Simulation summary

According to r²SCAN+rVV10, tetragonal Rb₂NbBr₅Cl in I4mm, #107 has an average atomic basin volume of rubidium from Bader analysis of 28.4 Å³, an average atomic basin volume of niobium from Bader analysis of 13.0 Å³, an average atomic basin volume of bromine from Bader analysis of 36.4 Å³ and an average atomic basin volume of chlorine from Bader analysis of 31.5 Å³.

At the r2SCAN level, trigonal SrMgAu₂Al₂ in P-3m1, #164 shows an average atomic basin volume of strontium from Bader analysis of 20.5 Å³, an average atomic basin volume of magnesium from Bader analysis of 5.9 Å³, an average atomic basin volume of gold from Bader analysis of 38.4 Å³ and an average atomic basin volume of aluminum from Bader analysis of 13.5 Å³.

According to r2SCAN, tetragonal InBO₂ in P4₁, #76 has an average atomic basin volume of indium from Bader analysis of 30.3 Å³, an average atomic basin volume of boron from Bader analysis of 1.4 Å³ and an average atomic basin volume of oxygen from Bader analysis of 14.6 Å³.

According to r2SCAN, monoclinic Th₃B₂C₃ in P2/m, #10 has an average atomic basin volume of thorium from Bader analysis of 20.4 Å³, an average atomic basin volume of boron from Bader analysis of 9.6 Å³ and an average atomic basin volume of carbon from Bader analysis of 16.4 Å³.

At the r2SCAN level, tetragonal SrCu₂Si₂ in I4/mmm, #139 shows an average atomic basin volume of strontium from Bader analysis of 17.0 Å³, an average atomic basin volume of copper from Bader analysis of 15.2 Å³ and an average atomic basin volume of silicon from Bader analysis of 19.4 Å³.

According to r2SCAN, V3GaAl in C2/m has an average atomic basin volume of vanadium from Bader analysis of 13.3 Å³, an average atomic basin volume of gallium from Bader analysis of 17.5 Å³ and an average atomic basin volume of aluminum from Bader analysis of 14.5 Å³.

According to r2SCAN, cubic Ba₃SrPd in Pm-3m, #221 has an average atomic basin volume of barium from Bader analysis of 43.1 Å³, an average atomic basin volume of strontium from Bader analysis of 87.9 Å³ and an average atomic basin volume of palladium from Bader analysis of 45.2 Å³.

At the r2SCAN level, hexagonal Zr₃Cu₂In₃ in P-62m, #189 shows an average atomic basin volume of zirconium from Bader analysis of 16.2 Å³, an average atomic basin volume of copper from Bader analysis of 17.9 Å³ and an average atomic basin volume of indium from Bader analysis of 24.1 Å³.

According to r²SCAN+rVV10, monoclinic ZrI₄ in C2/c, #15 has an average atomic basin volume of zirconium from Bader analysis of 14.5 Å³ and an average atomic basin volume of iodine from Bader analysis of 47.2 Å³.

At the r2SCAN level, LiMoS2 in P-1 shows an average atomic basin volume of lithium from Bader analysis of 3.4 Å³, an average atomic basin volume of molybdenum from Bader analysis of 12.9 Å³ and an average atomic basin volume of sulfur from Bader analysis of 22.7 Å³.

At the r2SCAN level, rhombohedral LiNbF₆ in R-3, #148 shows an average atomic basin volume of lithium from Bader analysis of 2.9 Å³, an average atomic basin volume of niobium from Bader analysis of 8.5 Å³ and an average atomic basin volume of fluorine from Bader analysis of 15.5 Å³.

According to r2SCAN, tetragonal Sc₂RuAl in P4/mmm, #123 has an average atomic basin volume of scandium from Bader analysis of 11.0 Å³, an average atomic basin volume of ruthenium from Bader analysis of 25.2 Å³ and an average atomic basin volume of aluminum from Bader analysis of 24.3 Å³.

At the r²SCAN+rVV10 level, Cs3KI4 in Cmmm shows an average atomic basin volume of cesium from Bader analysis of 41.8 Å³, an average atomic basin volume of potassium from Bader analysis of 24.9 Å³ and an average atomic basin volume of iodine from Bader analysis of 64.4 Å³.

According to r2SCAN, YNi4Cd in F-43m has an average atomic basin volume of yttrium from Bader analysis of 13.5 Å³, an average atomic basin volume of nickel from Bader analysis of 13.5 Å³ and an average atomic basin volume of cadmium from Bader analysis of 17.1 Å³.

At the r²SCAN+rVV10 level, SrPb3Sn2Se6 in C2/m shows an average atomic basin volume of strontium from Bader analysis of 19.1 Å³, an average atomic basin volume of lead from Bader analysis of 25.8 Å³, an average atomic basin volume of tin from Bader analysis of 24.0 Å³ and an average atomic basin volume of selenium from Bader analysis of 33.0 Å³.

At the r²SCAN+rVV10 level, rhombohedral Cs₄PbBr₆ shows an average atomic basin volume of cesium from Bader analysis of 39.1 Å³, an average atomic basin volume of lead from Bader analysis of 24.7 Å³ and an average atomic basin volume of bromine from Bader analysis of 42.9 Å³.

At the r²SCAN+rVV10 level, C12H10Cl2N4Zn in C2/c shows an average atomic basin volume of zinc from Bader analysis of 12.3 Å³, an average atomic basin volume of carbon from Bader analysis of 10.3 Å³, an average atomic basin volume of nitrogen from Bader analysis of 13.2 Å³, an average atomic basin volume of hydrogen from Bader analysis of 5.7 Å³ and an average atomic basin volume of chlorine from Bader analysis of 36.2 Å³.

According to r2SCAN, cubic ScMo₂ in Fd-3m, #227 has an average atomic basin volume of scandium from Bader analysis of 11.4 Å³ and an average atomic basin volume of molybdenum from Bader analysis of 21.5 Å³.

At the r2SCAN level, tetragonal CuAg₂ in I4/mmm, #139 shows an average atomic basin volume of copper from Bader analysis of 11.9 Å³ and an average atomic basin volume of silver from Bader analysis of 17.1 Å³.

According to r2SCAN, orthorhombic CaMg₁₄Al in Amm2, #38 has an average atomic basin volume of calcium from Bader analysis of 15.5 Å³, an average atomic basin volume of magnesium from Bader analysis of 21.5 Å³ and an average atomic basin volume of aluminum from Bader analysis of 49.3 Å³.

At the r2SCAN level, tetragonal Zr₆In₂C in P4/mmm, #123 shows an average atomic basin volume of zirconium from Bader analysis of 18.4 Å³, an average atomic basin volume of indium from Bader analysis of 30.1 Å³ and an average atomic basin volume of carbon from Bader analysis of 14.8 Å³.

At the r²SCAN+rVV10 level, tetragonal K₅CoO₂Te in P4/mmm, #123 shows an average atomic basin volume of potassium from Bader analysis of 23.1 Å³, an average atomic basin volume of cobalt from Bader analysis of 34.0 Å³, an average atomic basin volume of oxygen from Bader analysis of 17.7 Å³ and an average atomic basin volume of tellurium from Bader analysis of 62.7 Å³.

At the r2SCAN level, tetragonal Mn₂Co₅GeB₂ in P4/mbm, #127 shows an average atomic basin volume of manganese from Bader analysis of 10.1 Å³, an average atomic basin volume of cobalt from Bader analysis of 10.7 Å³, an average atomic basin volume of germanium from Bader analysis of 12.7 Å³ and an average atomic basin volume of boron from Bader analysis of 7.5 Å³.

At the r2SCAN level, CaMg2(PO4)2 in P-3 shows an average atomic basin volume of calcium from Bader analysis of 12.3 Å³, an average atomic basin volume of magnesium from Bader analysis of 5.2 Å³, an average atomic basin volume of phosphorus from Bader analysis of 2.8 Å³ and an average atomic basin volume of oxygen from Bader analysis of 17.4 Å³.

According to r²SCAN+U, monoclinic Na₂MoReO₆ in P2₁/c, #14 has an average atomic basin volume of sodium from Bader analysis of 8.0 Å³, an average atomic basin volume of molybdenum from Bader analysis of 10.9 Å³, an average atomic basin volume of rhenium from Bader analysis of 8.9 Å³ and an average atomic basin volume of oxygen from Bader analysis of 13.0 Å³.

At the r2SCAN level, orthorhombic LiSr₂Pt₂Al in Ibam, #72 shows an average atomic basin volume of lithium from Bader analysis of 3.6 Å³, an average atomic basin volume of strontium from Bader analysis of 20.9 Å³, an average atomic basin volume of platinum from Bader analysis of 42.5 Å³ and an average atomic basin volume of aluminum from Bader analysis of 8.3 Å³.

According to r2SCAN, Ti3Co2Ag in P4/mmm has an average atomic basin volume of titanium from Bader analysis of 10.8 Å³, an average atomic basin volume of cobalt from Bader analysis of 16.9 Å³ and an average atomic basin volume of silver from Bader analysis of 21.6 Å³.

At the r2SCAN level, SrCu4Si in Cmmm shows an average atomic basin volume of strontium from Bader analysis of 17.0 Å³, an average atomic basin volume of copper from Bader analysis of 14.9 Å³ and an average atomic basin volume of silicon from Bader analysis of 17.5 Å³.

At the r2SCAN level, tetragonal Sr₂Zn₃Ga₄Al in P-4m2, #115 shows an average atomic basin volume of strontium from Bader analysis of 19.0 Å³, an average atomic basin volume of zinc from Bader analysis of 19.1 Å³, an average atomic basin volume of gallium from Bader analysis of 23.4 Å³ and an average atomic basin volume of aluminum from Bader analysis of 13.9 Å³.

At the r²SCAN+rVV10 level, CsAsTe2 in P21/c shows an average atomic basin volume of cesium from Bader analysis of 38.7 Å³, an average atomic basin volume of arsenic from Bader analysis of 25.3 Å³ and an average atomic basin volume of tellurium from Bader analysis of 44.5 Å³.

At the r2SCAN level, hexagonal Y₆MnGa₂ in P-62m, #189 shows an average atomic basin volume of yttrium from Bader analysis of 21.0 Å³, an average atomic basin volume of manganese from Bader analysis of 39.3 Å³ and an average atomic basin volume of gallium from Bader analysis of 38.5 Å³.

According to r2SCAN, CeUZn2Sb2O2 in P4mm has an average atomic basin volume of cerium from Bader analysis of 19.7 Å³, an average atomic basin volume of uranium from Bader analysis of 21.1 Å³, an average atomic basin volume of zinc from Bader analysis of 15.7 Å³, an average atomic basin volume of antimony from Bader analysis of 33.4 Å³ and an average atomic basin volume of oxygen from Bader analysis of 13.0 Å³.